With rVV10, we obtain for MnCoO₄ (space group C2/m, no. 12) (remark: doubtful) a unit-cell volume (Z = 2) of 122.5 Å³ and a volume per atom of 10.21 Å³.
With HSE06 hybrid DFT, we obtain for CrTe2 (space group Pa-3) (remark: doubtful) a volume of the unit cell of 320.9 Å³ and a number of formula units Z of 4.
Calculations on Cs₂Ca₂H₂Cl₃F (space group Fmmm, no. 69) with r2SCAN meta-GGA yield a unit cell volume (Z = 4) of 1018 Å³.
With MACE-MPA-0 (machine-learned potential), we obtain for MgNi₂Sb (space group Immm, no. 71) a volume of the conventional unit cell (8 atoms) of 119.0 Å³.